DFT results

| compound | symmetry | theory | theoretical band gap [eV] |
|---|---|---|---|
| orthorhombic ordered Na0.5Li1.5Pb | Pnma | DFT (r2SCAN) | 0.0 |